r2SCAN+rVV10 run on monoclinic IrTaTe₄ (P2₁/m, No. 11) finished: volume of the conventional unit cell (Z = 2) = 326.5 Å³